{"formula": "ZrNbC2", "sg": "R-3m", "xc": "r2SCAN", "phonon-limited resistivity at 300 K along the most conductive direction (r2SCAN) [μΩ-cm]": 20.34, "maximum-to-minimum directional resistivity ratio from the r²SCAN functional": 1.19, "r2SCAN electron-phonon resistivity at 77 K in the Ziman approximation [μΩ-cm]": 2.10, "temperature coefficient of resistivity (TCR) due to electron-phonon scattering at 300 K, calculated with r2SCAN [% per K]": 0.449, "Drude relaxation time at 300 K (r2SCAN) [fs]": 6.6, "plasma energy ħω_p (r2SCAN) [eV]": 5.69}
{"formula": "DyPdZn", "sg": "P-62m", "xc": "r2SCAN", "phonon-limited resistivity at 300 K along the most conductive direction (r2SCAN) [μΩ-cm]": 37.23}
{"formula": "Ti4PdB6", "sg": "P-6m2", "xc": "r2SCAN", "phonon-limited resistivity at 300 K along the most conductive direction (r2SCAN) [μΩ-cm]": 44.95, "maximum-to-minimum directional resistivity ratio from the r²SCAN functional": 3.01, "r2SCAN electron-phonon resistivity at 77 K in the Ziman approximation [μΩ-cm]": 7.96, "temperature coefficient of resistivity (TCR) due to electron-phonon scattering at 300 K, calculated with r2SCAN [% per K]": 0.392, "Drude relaxation time at 300 K (r2SCAN) [fs]": 8.5, "plasma energy ħω_p (r2SCAN) [eV]": 3.16}
{"formula": "rock-salt titanium mononitride", "xc": "r2SCAN", "phonon-limited resistivity at 300 K along the most conductive direction (r2SCAN) [μΩ-cm]": 16.48, "maximum-to-minimum directional resistivity ratio from the r²SCAN functional": 1.00, "r2SCAN electron-phonon resistivity at 77 K in the Ziman approximation [μΩ-cm]": 1.19, "temperature coefficient of resistivity (TCR) due to electron-phonon scattering at 300 K, calculated with r2SCAN [% per K]": 0.435, "Drude relaxation time at 300 K (r2SCAN) [fs]": 4.8, "plasma energy ħω_p (r2SCAN) [eV]": 7.86, "experiment": "plasma energy = 7 eV"}